crystal	symmetry	system	functional	remark	result
Na3VO3S	R3c	-	r2SCAN	-	rms displacement along one axis at 298 K (Na) 0.137 Å; rms displacement along one axis at 298 K (V) 0.102 Å; rms displacement along one axis at 298 K (O) 0.128 Å; rms displacement along one axis at 298 K (S) 0.123 Å
TiNb₃Al₂C₂	No. 156	-	r2SCAN, for the best-conducting or the mean polarisation	above a zero of ε1 at 1.16 eV that is too damped to count	energy of the lowest plasmon for the best-conducting or the mean polarisation 19.10 eV
Li3CuFe2O6	C2/m	-	r2SCAN+U	-	calculated band gap 0.8 eV
YV₂Ga₂	No. 139	-	SevenNet-0 (machine-learned potential)	-	elastic constant C11 85.45 GPa; elastic constant C12 86.81 GPa; elastic constant C13 84.29 GPa; elastic constant C33 179.7 GPa; elastic constant C44 30.61 GPa
Ag(111) coating on diamond-structured C(110)	-	-	r2SCAN+rVV10	-	spacing 2.09 Å
distorted-rutile NbO₂	No. 88	-	r2SCANh, of the electrons alone, at long wavelengths	-	birefringence 0.180; refractive index 2.747
Ca₂ZnIn₃	No. 8	-	PBEsol	-	bulk modulus 47 GPa
Hf₅AgSn₃	No. 193	-	PBEsol	-	bulk modulus 126 GPa
BaIn₄GeSi₂	No. 123	on the lattice of BaMg4GeSi2	r2SCAN	-	density of states within about 0.2 eV of the Fermi level 0.476 states/eV per atom; elastic constant C11 81.27 GPa; elastic constant C12 74.69 GPa; elastic constant C13 92.38 GPa; elastic constant C33 71.55 GPa; elastic constant C44 -43.29 GPa
KAuSe₂	No. 127	at 600 K	r2SCAN+rVV10	-	cubic forces at classical thermal displacements percent of harmonic 29; four phonon percent of heat carrying phonons scattering 22; tunnelling percent of conductivity 7
Si2ON2	Cmc21	(110) surface	r2SCAN	-	surface semilocal electron affinity 1.49 eV; surface semilocal ionisation energy 7.11 eV
Ag₅VS₄F₂	No. 38	-	r2SCAN + spin-orbit coupling	The undoped crystal's own electrons and holes change the coefficient by 10 μV/K or more up to 10¹⁹ per cm³ at 600 K and up to 10²⁰ at 900 K, and the second set's often at heavier doping and lower temperature too. Those values hang on the gap, and on giving electrons and holes the same relaxation time. r2SCAN usually makes a gap too narrow. HSE06 gives these bands a gap of 1.10 eV	undoped conductivity over relaxation time (c, 300 K) 0.00078 ×10¹⁸ per Ω m s; undoped conductivity over relaxation time (c, 600 K) 0.14 ×10¹⁸ per Ω m s; undoped conductivity over relaxation time (c, 900 K) 0.97 ×10¹⁸ per Ω m s
Sn(100) coating on PdCoO₂(011̄2)	-	-	r2SCAN+rVV10	-	spacing 1.92 Å
K2BiInS4	P2/m	-	r2SCAN+rVV10	-	field gradient Vzz (Bi) 2.29 ×10²¹ V/m²; field gradient's asymmetry (Bi) 0.24; quadrupole coupling size (Bi) 23.4 MHz; highest NQR line (Bi) 3.88 MHz; field gradient Vzz (In) 2.00 ×10²¹ V/m²; field gradient's asymmetry (In) 0.29
TiN	No. 189	-	r2SCAN	-	density of states within about 0.4 eV of the Fermi level 0.658 states/eV per atom
TaNbAl6	P4/mmm	on the lattice of TaNbW6	r2SCAN	-	lowest optical phonon at the zone centre (negative if imaginary) -151.4 cm⁻¹